Computed values

Calculations on potassium sodium aluminum phosphide (K2NaAlP2) in Ibam, No. 72 with r2SCAN+rVV10 yield a vibrational contribution to the free energy at 50 K of 35 meV/atom, a vibrational contribution to the free energy at 100 K of 32 meV/atom, a vibrational contribution to the free energy at 200 K of 15 meV/atom, a vibrational contribution to the free energy at 298 K of -13 meV/atom, a vibrational contribution to the free energy at 600 K of -139 meV/atom and a vibrational contribution to the free energy at 1000 K of -365 meV/atom.